Within WC, MnFeCo₃Ni₃ in P4mm (+3.6% (001) biaxial strain) is found to have a net magnetic moment of 1.39 μB/atom.
IrPdB in P2₁/m was studied in r2SCAN, where its bulk modulus equals 215 GPa.